InNi5Se8 [F-43m]; DFT-r2SCAN; density of states at the Fermi energy: 0.37 per eV per atom